According to DFT-r2SCAN, CoNi14Ru (space group #38) has a first-neighbor distance r(Co–Ni) of 2.46 Å, a Ni–Ni nearest-neighbor distance of 2.46 Å and a first-neighbor distance r(Co–Ru) of 2.48 Å.

At the DFT-r2SCAN level, Sr3CaNp2N6 (space group #12) shows a first-neighbor distance r(Np–N) of 2.06 Å, a first-neighbor distance r(Ca–N) of 2.43 Å and a first-neighbor distance r(Sr–N) of 2.54 Å.

According to DFT-r2SCAN, Y3PbC (space group #221) has a first-neighbor distance r(Y–C) of 2.45 Å and a first-neighbor distance r(Y–Pb) of 3.47 Å.

At the r2SCAN+rVV10 level, Ag2GeSbSe4 (space group #31) shows a first-neighbor distance r(Ge–Se) of 2.59 Å, a first-neighbor distance r(Sb–Se) of 2.71 Å and a first-neighbor distance r(Ag–Se) of 2.79 Å.

At the r2SCAN+rVV10 level, RbPuH2Cl8 (space group #2) shows a first-neighbor distance r(H–Cl) of 1.30 Å, a first-neighbor distance r(Pu–Cl) of 2.50 Å and a first-neighbor distance r(Rb–Cl) of 3.23 Å.

According to DFT-r2SCAN, Ti2Ta3Si4 (space group #14) has a Si–Si nearest-neighbor distance of 2.39 Å, a first-neighbor distance r(Ta–Si) of 2.51 Å and a first-neighbor distance r(Ti–Si) of 2.64 Å.

At the DFT-r2SCAN level, PdCuP (space group #216) shows a first-neighbor distance r(Cu–P) of 2.42 Å and a first-neighbor distance r(Pd–P) of 2.42 Å.

According to r2SCAN+rVV10, CsLaIn2Cl6 (space group #146) has a first-neighbor distance r(La–Cl) of 2.77 Å, a first-neighbor distance r(In–Cl) of 2.92 Å and a first-neighbor distance r(Cs–Cl) of 3.33 Å.

At the DFT-r2SCAN level, LiGaCr4Se8 (space group F-43m) shows a first-neighbor distance r(Ga–Se) of 2.45 Å, a first-neighbor distance r(Li–Se) of 2.48 Å and a first-neighbor distance r(Cr–Se) of 2.49 Å.

At the r2SCAN+U level, SrBiMnSbO6 (space group #7) shows a first-neighbor distance r(Sb–O) of 1.97 Å, a first-neighbor distance r(Mn–O) of 2.13 Å, a first-neighbor distance r(Bi–O) of 2.28 Å and a first-neighbor distance r(Sr–O) of 2.50 Å.

According to DFT-r2SCAN, Mg5Cu2Ga5 (space group #12) has a first-neighbor distance r(Cu–Ga) of 2.44 Å, a Ga–Ga nearest-neighbor distance of 2.56 Å and a first-neighbor distance r(Mg–Cu) of 2.76 Å.

At the DFT-r2SCAN level, TlGaP2S7 (space group #5) shows a first-neighbor distance r(P–S) of 2.01 Å, a first-neighbor distance r(Ga–S) of 2.44 Å and a first-neighbor distance r(Tl–S) of 3.39 Å.

According to DFT-r2SCAN, Y3Co2Ni (space group P4/mmm) has a first-neighbor distance r(Y–Co) of 2.90 Å and a first-neighbor distance r(Y–Ni) of 2.93 Å.

According to DFT-r2SCAN, MgSn(CO3)2 (space group R-3) has a first-neighbor distance r(C–O) of 1.29 Å, a first-neighbor distance r(Mg–O) of 2.07 Å and a first-neighbor distance r(Sn–O) of 2.54 Å.

According to DFT-r2SCAN, SrMg8Ga4 (space group #139) has a first-neighbor distance r(Mg–Ga) of 2.86 Å, a Mg–Mg nearest-neighbor distance of 2.93 Å and a first-neighbor distance r(Sr–Mg) of 3.45 Å.

At the DFT-r2SCAN level, KMgRhF6 (space group #74) shows a first-neighbor distance r(Mg–F) of 1.90 Å, a first-neighbor distance r(Rh–F) of 1.97 Å and a first-neighbor distance r(K–F) of 2.73 Å.